{"compound": "AgCsGeF₆", "space_group": "P312", "method": "PBEsol", "unit cell volume [Å³]": 177.4, "number of formula units Z": 1, "volume per atom [Å³]": 19.71}
{"compound": "W₂PbO₈", "space_group": "P2/c", "method": "HSE06", "unit cell volume (Z = 2) [Å³]": 286.2, "volume per atom [Å³]": 13.01}
{"compound": "Ca4Te3Se", "space_group": "Pm-3m", "method": "PBEsol", "unit cell volume [Å³]": 238.2, "number of atoms in the cell": 8}
{"compound": "In₃AlMo₂Sc", "space_group": "Cm", "method": "r2SCAN", "unit cell volume [Å³]": 537.7, "number of formula units Z": 4}
{"compound": "CuGe₂As₃", "space_group": "Imm2", "method": "PBEsol", "unit cell volume (12 atoms) [Å³]": 262.4}
{"compound": "V₄SnTe₈", "space_group": "F-43m", "method": "r2SCAN+rVV10", "unit cell volume [Å³]": 1440, "number of formula units Z": 4, "volume per atom [Å³]": 27.69}
{"compound": "In₇N₃P₃As", "space_group": "Imm2", "method": "PBEsol", "unit cell volume (28 atoms) [Å³]": 586.9}
{"compound": "FeMnNbHf", "space_group": "F-43m", "method": "HSE06", "unit cell volume [Å³]": 233.4, "number of atoms in the cell": 16}
{"compound": "GaPtCr", "space_group": "P3m1", "method": "MACE-MPA-0 (machine-learned potential)", "unit cell volume [Å³]": 87.89, "number of atoms in the cell": 6, "volume per atom [Å³]": 14.65}
{"compound": "Ga₄ScLuLa₂", "space_group": "P4/mmm", "method": "r2SCAN", "unit cell volume (Z = 1) [Å³]": 184.7}
{"compound": "DyCaS₂", "space_group": "Fd-3m", "method": "r2SCAN", "unit cell volume (Z = 16) [Å³]": 1391}
{"compound": "HfSi₃N₄", "space_group": "P4/mmm", "method": "PBEsol", "unit cell volume (Z = 1) [Å³]": 95.75}
{"compound": "hexagonal perovskite barium nickelate", "method": "r2SCAN+rVV10", "unit cell volume (Z = 2) [Å³]": 130.0}
{"compound": "Hf2IrSi2", "space_group": "Immm", "method": "PET-MAD-S 1.6 (machine-learned potential)", "unit cell volume [Å³]": 161.8, "number of formula units Z": 2}
{"compound": "InHg₂CsTe₄", "space_group": "I222", "method": "r2SCAN", "unit cell volume (Z = 2) [Å³]": 671.0}
{"compound": "Te (tellurium)", "space_group": "Pm-3m", "method": "PBEsol+D3(BJ)", "unit cell volume [Å³]": 29.95, "number of atoms in the cell": 1}